Calculated properties

HSE06+SOC run on ZnBe2Se3 (Cc), holes finished: Seebeck coefficient (1e+18 cm⁻³ doping, 300 K) = 487 μV K⁻¹, Seebeck coefficient (1e+19 cm⁻³ doping, 300 K) = 295 μV K⁻¹, Seebeck coefficient (1e+20 cm⁻³ doping, 300 K) = 129 μV K⁻¹, Seebeck coefficient (1e+21 cm⁻³ doping, 300 K) = 44 μV K⁻¹